We ran PBE0 on hexagonal La2YLuO6 (P-6m2) and found that its unit cell volume (Z = 1) is 202.5 Å³.

We ran GGA-PBEsol on orthorhombic Ag2SnSe3 (Imm2) and found that its unit cell volume (Z = 2) is 323.2 Å³.

We ran PET-OMat-S (machine-learned potential) on rhombohedral Ge5SiC2 (R3m) and found that its unit cell volume (hexagonal axes, 24 atoms) is 411.6 Å³ and its volume per atom is 17.15 Å³.

We ran r2SCAN+rVV10 on cubic Ba2AuBi (Fm-3m) and found that its unit cell volume is 567.4 Å³ and its number of formula units Z is 4.

When cubic Mn3TaN4 (P-43m) is calculated with r²SCAN, the unit cell volume is 98.32 Å³ and the number of atoms in the cell is 8.

We ran r²SCAN on monoclinic Ca2MnSbO6 (P21/c) and found that its unit cell volume (20 atoms) is 234.4 Å³ and its volume per atom is 11.72 Å³.

When rhombohedral Ga2B5N6P (R3m) is calculated with DFT-LDA, the unit cell volume (hexagonal axes, 42 atoms) is 338.3 Å³.

We ran r²SCAN on rhombohedral La4Zn2GaAl (R-3m) and found that its unit cell volume (hexagonal axes) is 647.8 Å³ and its number of formula units Z is 3.

We ran GGA-PBE on orthorhombic TmCr2Mn2Fe8 (Immm) and found that its unit cell volume (Z = 2) is 323.2 Å³.

When tetragonal Zr4VRu5 (P4/mmm) is calculated with r²SCAN, the unit cell volume (Z = 1) is 165.6 Å³ and the volume per atom is 16.56 Å³.

When Ho2CrO2S4 (P21/c) is calculated with r2SCAN+rVV10, the unit cell volume is 295.9 Å³ and the number of formula units Z is 2.

When NbW2S4 (C2/m) is calculated with r2SCAN+D3(BJ), the unit cell volume (Z = 2) is 229.1 Å³.

When orthorhombic HfIrSi2 (Pmma) is calculated with PET-OMat-S (machine-learned potential), the unit cell volume is 128.0 Å³, the number of atoms in the cell is 8 and the volume per atom is 16.00 Å³.

We ran PET-OMat-S (machine-learned potential) on monoclinic BePb3S4 (C2/m) and found that its unit cell volume (Z = 2) is 434.8 Å³.

We ran r2SCANh on triclinic BaAg8Cd3Zn12Ga8S32 (P1) and found that its unit cell volume (64 atoms) is 1379 Å³.

We ran DFT-LDA on anatase TiO2 (I41/amd) and found that its unit cell volume is 132.1 Å³ and its number of atoms in the cell is 12.

We ran r2SCAN+U on cubic K2LaPuO6 (Fm-3m) and found that its unit cell volume is 669.2 Å³ and its number of atoms in the cell is 40.

We ran r²SCAN on orthorhombic Y6ZnIn5 (Cmmm) and found that its unit cell volume (Z = 2) is 619.4 Å³ and its volume per atom is 25.81 Å³.

When cubic Ca6TiO8 (Fm-3m) is calculated with SevenNet-0 (machine-learned potential), the unit cell volume is 859.2 Å³ and the number of formula units Z is 4.

We ran PBEsol+D3(BJ)+SOC on InGaAl2P2Sb2 (P2) and found that its unit cell volume is 198.5 Å³, its number of formula units Z is 1 and its volume per atom is 24.82 Å³.

When Pd2ZrGa (Fm-3m) is calculated with vdW-DF3-opt2, the unit cell volume (Z = 4) is 263.8 Å³.

We ran r2SCAN+rVV10 on orthorhombic Tl2S5 (P212121) and found that its unit cell volume is 720.4 Å³ and its number of formula units Z is 4.

We ran r2SCAN+rVV10 on Fe2TeSe (P4mm) and found that its unit cell volume is 182.4 Å³, its number of formula units Z is 2 and its volume per atom is 22.80 Å³.

We ran r2SCAN+D3(BJ) on tetragonal GaBSi4P2 (I-4) and found that its unit cell volume (Z = 2) is 278.7 Å³.

When trigonal Ni2Pd (P-3m1) is calculated with r2SCAN+rVV10, the unit cell volume is 36.33 Å³ and the number of formula units Z is 1.

We ran PET-OMat-S (machine-learned potential) on monoclinic Fe2CoPd3 (P2/m) and found that its unit cell volume (6 atoms) is 81.91 Å³.

We ran GGA-PBEsol on monoclinic Co3Al4 (C2/m) and found that its unit cell volume is 192.6 Å³ and its number of formula units Z is 2.

When ScSeS (P-1) is calculated with r²SCAN, the unit cell volume (Z = 2) is 128.8 Å³.

When trigonal V2O (P-3m1) is calculated with GGA-PBEsol, the unit cell volume is 30.64 Å³ and the number of atoms in the cell is 3.

We ran r²SCAN on AgZnVS3O (P1) (remark: doubtful: this method may have relaxed the cell to another structure than the given one) and found that its unit cell volume is 147.1 Å³, its number of formula units Z is 1 and its volume per atom is 21.01 Å³.

When cubic Os2FeSn (Fm-3m) is calculated with r²SCAN, the unit cell volume is 240.6 Å³ and the number of atoms in the cell is 16.

When Na2LiCoF6 (C2/m) is calculated with r2SCAN+U, the unit cell volume (20 atoms) is 222.0 Å³.